Computed values

Formula & Symmetry & System & Functional & Remark & Result \\
\hline
Y$_2$MgMnC & P4/mmm & - & DFT-r2SCAN & - & Y-4d N(E$_F$) per eV per Y atom 0.55; Mn-3d N(E$_F$) per eV per Mn atom 0.34; C-2p N(E$_F$) per eV per C atom 0.12 \\
NaTlInNbTe4 & I222 & - & DFT-r2SCAN & doubtful & average ε$_∞$ 9.805; orientationally averaged refractive index in the long-wavelength limit 3.131 \\
La$_2$Ir$_3$PdAs$_4$ & P$\bar{4}$m2 & - & DFT-r2SCAN & - & ρ × λ (worst axis) 38.3 ×10⁻¹⁶ Ω m² \\
Y$_2$UO$_6$ & Immm & - & DFT-HSE06 & - & computed smallest valence-to-conduction band separation at the same k-point 3.19 eV; computed band gap with SOC 2.99 eV; computed E$_g$^dir (with SOC) 3.09 eV \\
amorphous As$_{39}$Ge$_{18}$Te$_{28}$Se$_{15}$ & - & - & r2SCAN+rVV10 & a learned potential made the glass & ρ 4.98 g/cm^3 \\
Ba$_3$AgBi$_2$O$_9$ & P$\bar{3}$m1 & - & DFT-r2SCAN & - & Fermi-level density of states g(E$_F$) in the presence of SOC 0.25 per eV per atom \\
Ce$_3$Ru$_4$Al$_{12}$ & P6$_3$/mmc & - & DFT-r2SCAN & - & C11 244 GPa; C12 88.5 GPa; C13 48.6 GPa; C33 236 GPa; C44 77.3 GPa \\
Mg4Pt2GaAl & P-6m2 & - & DFT-r2SCAN & - & bare intraband plasma frequency ħω_p 5.50 eV; lowest of the three principal unscreened plasma energies 2.88 eV; lowest bulk plasmon energy 14.82 eV; percentage of solar radiation absorbed by an opaque slab 42 %; visible light transmittance of a 10 nm film 26 %; spectral width of the indefinite-permittivity range 0.12 eV \\
Fe$_6$O$_7$ & P2$_1$/c & - & r2SCAN+U & - & max. atomic moment 3.90 μB; magnetization 0.00 T; E(lowest non-FM order) − E(FM) -76 meV per magnetic atom \\
La$_4$Cu$_3$Sb$_8$ & I$\bar{4}$2m & (112) surface & DFT-r2SCAN & - & surface formation energy 0.76 J m-2 \\
PbSb$_2$O$_6$(10$\bar{1}$1) covered by tetragonal GeO$_2$(100) & - & - & r2SCAN+rVV10 & - & work of separation 0.66 J m-2; minimum distance across the interface d$_{min}$ 1.87 Å; interfacial dipole energy 0.39 eV \\
Ca$_2$FeH$_6$ & Fm$\bar{3}$m & - & DFT-r2SCAN & - & electron effective mass m* 1.10 m_0 \\